Computed values

PET-OMAD-S (machine-learned potential) run on spinel Sc2ZnO4 finished: unit-cell volume = 658.1 Å³, number of atoms in the cell = 56
PBE run on NbHf2N3 in #164 finished: unit-cell volume = 68.27 Å³, number of atoms in the cell = 6